Q: What does DFT-r2SCAN give for IrPtGe₆S₂ (#2)?
A: The elastic stiffness constant C24 is -5.3 GPa, the elastic stiffness constant C25 is 0.4 GPa, the elastic stiffness constant C26 is 8.7 GPa, the elastic stiffness constant C34 is -17.8 GPa, the elastic stiffness constant C35 is 1.7 GPa and the elastic stiffness constant C36 is 0.4 GPa.

Task: estimate the DFT-r2SCAN result for LuCuB₅O₁₀ (#72).
Answer: elastic stiffness constant C44 145 GPa, elastic stiffness constant C55 35.2 GPa and elastic stiffness constant C66 21.8 GPa

Task: estimate the DFT-r2SCAN result for Ta₆W₅Rh (#71).
Answer: elastic stiffness constant C44 94.1 GPa, elastic stiffness constant C55 127 GPa and elastic stiffness constant C66 95.3 GPa

Q: What does DFT-r2SCAN give for YPdAuSi₂ (#119)?
A: The elastic stiffness constant C11 is 206 GPa, the elastic stiffness constant C12 is 79.4 GPa, the elastic stiffness constant C13 is 111 GPa, the elastic stiffness constant C33 is 228 GPa, the elastic stiffness constant C44 is 68.4 GPa and the elastic stiffness constant C66 is 44.6 GPa.

Task: estimate the DFT-r2SCAN result for Ti3NiPd3As4 (Pm).
Answer: elastic stiffness constant C11 176 GPa, elastic stiffness constant C12 106 GPa, elastic stiffness constant C13 97.6 GPa, elastic stiffness constant C22 207 GPa, elastic stiffness constant C23 122 GPa and elastic stiffness constant C33 248 GPa

Q: What does DFT-r2SCAN give for La4ScMg5 (P4/mmm)?
A: The elastic stiffness constant C11 is 47.2 GPa, the elastic stiffness constant C12 is 32.8 GPa, the elastic stiffness constant C13 is 29.8 GPa, the elastic stiffness constant C33 is 47.3 GPa, the elastic stiffness constant C44 is 35.3 GPa and the elastic stiffness constant C66 is 42.6 GPa.

Task: estimate the r2SCAN+rVV10 result for Y4SnSb2Se (P2/m).
Answer: elastic stiffness constant C44 55.8 GPa, elastic stiffness constant C55 55.9 GPa, elastic stiffness constant C66 40.3 GPa, elastic stiffness constant C15 -20.2 GPa, elastic stiffness constant C25 20.2 GPa and elastic stiffness constant C35 -2.1 GPa

Task: estimate the r2SCAN+rVV10 result for Na₂H₂P₂O₇·6H₂O (#15).
Answer: elastic stiffness constant C11 58.2 GPa, elastic stiffness constant C12 18.4 GPa, elastic stiffness constant C13 23.5 GPa, elastic stiffness constant C22 58.9 GPa, elastic stiffness constant C23 17.1 GPa and elastic stiffness constant C33 46.1 GPa

Task: estimate the DFT-r2SCAN result for Sr₂Mg₃AlSn₄ (#115).
Answer: elastic stiffness constant C11 51.1 GPa, elastic stiffness constant C12 49.8 GPa, elastic stiffness constant C13 24.5 GPa, elastic stiffness constant C33 86.6 GPa, elastic stiffness constant C44 21.8 GPa and elastic stiffness constant C66 14.9 GPa

Q: What does DFT-r2SCAN give for KLiSO4 (P31c)?
A: The elastic stiffness constant C11 is 50.3 GPa, the elastic stiffness constant C12 is 38.6 GPa, the elastic stiffness constant C13 is 24.4 GPa, the elastic stiffness constant C33 is 84.6 GPa, the elastic stiffness constant C44 is 23.4 GPa and the elastic stiffness constant C15 is 5.9 GPa.

Q: What does r2SCAN+rVV10 give for Ba₆Te₃SeS₂ (#12)?
A: The elastic stiffness constant C11 is 64.4 GPa, the elastic stiffness constant C12 is 20.7 GPa, the elastic stiffness constant C13 is 27.9 GPa, the elastic stiffness constant C22 is 64.4 GPa, the elastic stiffness constant C23 is 28.0 GPa and the elastic stiffness constant C33 is 56.8 GPa.

Q: What does DFT-r2SCAN give for Ti₅TaC₅ (#12)?
A: The elastic stiffness constant C46 is 4.3 GPa.